Simulation summary

Compound	Symmetry	System	Method	Remark	Result
Zr3Pd2PtZn3	P-62m	-	r²SCAN	-	interband ε_2 averaged over 800–2500 nm 39
ZrAl3-type MnPd3	-	-	GGA-PBEsol	-	current-weighted electron mean free path at 300 K 11 nm; magnitude of the current spin polarization 0.0 %
WVO4	I41md	-1.5% uniaxial strain along [100]	MACE-MPA-0 (machine-learned potential)	-	strain energy E_s 2.273 meV atom⁻¹; σ (uniaxial, tension positive) -4.239 GPa
Pb8Zn(BO3)6	R-3, rhombohedral	-	r²SCAN	-	298 K rms displacement ⟨u_c²⟩^(1/2) of lead atoms 0.124 Å; rms vibrational amplitude of lead in a direction perpendicular to c at 298 K 0.122 Å; 298 K rms displacement ⟨u_c²⟩^(1/2) of zinc atoms 0.108 Å; rms vibrational amplitude of zinc in a direction perpendicular to c at 298 K 0.104 Å; 298 K rms displacement ⟨u_c²⟩^(1/2) of boron atoms 0.114 Å; rms vibrational amplitude of boron in a direction perpendicular to c at 298 K 0.111 Å
Mg2Pb	Pnma, orthorhombic	-	r²SCAN	-	bare intraband plasma frequency ħω_p 3.52 eV; lowest principal unscreened plasma frequency 3.06 eV; ħω of the lowest plasmon 12.08 eV; percentage of solar radiation absorbed by an opaque slab 40 %; luminous transmittance of a 10 nm thick film 9 %; width of the hyperbolic frequency range 0.00 eV
Ti5N6H2	R-3m	(0001) surface	r²SCAN	-	specific surface energy 0.10 J m-2
InGaAlSb3	Imm2	Tm on In's site, in the growth that favours it most	r²SCAN+rVV10 with HSE06 band edges	-	charge-state +2 formation energy (E_F at the VB maximum) 2.52 eV; charge-state 0 formation energy (E_F at the VB maximum) 1.85 eV; charge-state -1 formation energy (E_F at the VB maximum) 3.65 eV; charge-state -2 formation energy (E_F at the VB maximum) 4.71 eV
cuprite (Cu2O)	-	Cl_O defect	r²SCAN	the host may rearrange around Cl_O(-1)	transition level (+/-) above E_v 0.21 eV
YRhCuSi2	I-4m2, tetragonal	-	r²SCAN	-	average Bader charge of Y 1.74 e; average Bader charge of Rh -1.21 e; average Bader charge of Cu -0.22 e; average Bader charge of Si -0.16 e
Li5Pd4As	P4/m, tetragonal	-	r²SCAN	-	magnetization M 0.00 μ_B/atom
TaNb2VN	P4/mmm, tetragonal	-	r²SCAN	-	λ_dip (reflectance) 390 nm; dip reflectivity R_dip 48 %
Sc5Al	Cmmm, orthorhombic	-	r²SCAN	-	average Bader charge of Sc 0.57 e; average Bader charge of Al -2.37 e
CaCuSi	P6_3/mmc, hexagonal	-	r²SCAN	-	PDOS(E_F) of calcium 3d orbitals per eV per atom of Ca 0.41; PDOS(E_F) of copper 3d orbitals per eV per atom of Cu 0.24; PDOS(E_F) of silicon 3p orbitals per eV per atom of Si 1.08
ZnCdHg2S4	I-4, tetragonal	-	HSE	-	theoretical electronic band gap 1.41 eV
SrCaZnP2	Cmc2_1, orthorhombic	-	r²SCAN	signs depend on the cell's orientation	r33 0.85 pm/V; r23 -0.76 pm/V; r13 -0.25 pm/V; r42 -0.25 pm/V; r51 0.19 pm/V
Fe2CoRhP2	Pmc2_1, orthorhombic	-	r²SCAN	-	Fe 3d orbital occupancy per atom 6.9; occupied Fe 3d band centre relative to E_F -2.50 eV; Co 3d orbital occupancy per atom 8.0; occupied Co 3d band centre relative to E_F -2.21 eV; Rh 4d orbital occupancy per atom 8.2; occupied Rh 4d band centre relative to E_F -3.20 eV
Pt(100)/single-layer PtS2	-	-	r²SCAN+rVV10	-	rigid work of separation 1.90 J m-2; monolayer–substrate separation 2.08 Å; work function Φ of the contact 5.82 eV; change in vacuum level upon adsorption of the 2D material -0.436 eV
BeGePSb	Cc, monoclinic	-	LMBJ	-	theoretical electronic band gap 0.68 eV
amorphous Ge9Ag5Te66S20	-	-	r²SCAN+rVV10	a learned potential made the glass; its conductivities tend to be high	k_min(300 K) in the Cahill-Pohl model 0.27 W m⁻¹ K⁻¹; Cahill-Pohl lower limit to the thermal conductivity at high T 0.27 W m⁻¹ K⁻¹; longitudinal wave velocity 2.39 km/s; shear-wave velocity V_S 1.28 km/s
rutile MgF2	-	Li_Mg defect	r²SCAN with HSE06 band edges	further charges may be stable	no. of unpaired electrons for defect charge 0 1; no. of unpaired electrons for defect charge -1 0.00
Zr4RhCu	P4/mmm, tetragonal	-	r²SCAN	-	imaginary dielectric function ε_2 (interband only) at 0.5 eV 84; imaginary dielectric function ε_2 (interband only) at 0.75 eV 60; imaginary dielectric function ε_2 (interband only) at 1 eV 43; imaginary dielectric function ε_2 (interband only) at 1.25 eV 36; imaginary dielectric function ε_2 (interband only) at 1.5 eV 25; imaginary dielectric function ε_2 (interband only) at 2 eV 28
ZrTiPd	P4/nmm, tetragonal	+1.6% biaxial strain in the (001) plane, other dimensions held	EAM (force field)	doubtful: it relaxed to a cell whose proportions differ from the given one's by over 8%	lowest zone-center optical phonon frequency (negative if imaginary) 83.10 1/cm
BAsO4	F-43m, cubic	on the lattice of BNbO4	HISS+SOC	-	theoretical electronic band gap 4.70 eV
I4/mmm Ba2ZrO4(110) on C2/c Nb2O5(100)	-	-	r²SCAN+rVV10 with HSE06 band edges	-	valence band lineup (Ba2ZrO4 measured from Nb2O5) 0.512 eV; conduction band lineup (Ba2ZrO4 measured from Nb2O5) 1.02 eV